Simulation summary

[the study of adsorption in HSE06+D4 (starting from r2SCAN+rVV10's structures)] AgHg2InTe4(001) surface (space group I-42m): energy change on oxygen adsorption using the HSE06 hybrid functional with Grimme's D4 dispersion = 2.03 eV, energy change on sulfur adsorption using the HSE06 hybrid functional with Grimme's D4 dispersion = 0.63 eV, oxygen adsorption energy minus sulfur adsorption energy using HSE06 with the D4 dispersion correction = 1.397 eV